c-BN(110) covered by Ta2AlC(0001) / r²SCAN+rVV10 (remark: this method failed a lab check: work of separation) / ideal work of separation: 3.77 J/m²